First-principles data

r2SCAN+U predicts that Ni(IO3)2 (P3) has a unit cell volume of 128.2 Å³ and a number of atoms in the cell of 9.
r2SCAN+rVV10 predicts that K$_{2}$Po (No. 225) has a unit cell volume (12 atoms) of 570.7 Å³ and a volume per atom of 47.56 Å³.
DFT-r2SCAN predicts that MgZn3Ga (P21/m) has a unit cell volume of 166.7 Å³ and a number of atoms in the cell of 10.
DFT-PBE predicts that ordered Ba$_{0.5}$Sr$_{0.5}$TiO$_{3}$ (No. 38) has a unit cell volume of 256.3 Å³ and a number of atoms in the cell of 20.
DFT-r2SCAN predicts that LaNiC2 (I41md) has a unit cell volume of 228.3 Å³, a number of atoms in the cell of 16 and a volume per atom of 14.27 Å³.
HSE06+D3 predicts that In2Ga4Te3S3 (Cm) has a unit cell volume of 663.6 Å³, a number of formula units Z of 2 and a volume per atom of 27.65 Å³.
r2SCAN+rVV10 predicts that Sn$_{4}$SbSe$_{7}$ (No. 164) has a unit cell volume (Z = 1) of 316.9 Å³.
DFT-r2SCAN gives Ru$_{7}$RhGe$_{12}$ (No. 81) a unit cell volume of 306.6 Å³ and a number of atoms in the cell of 20.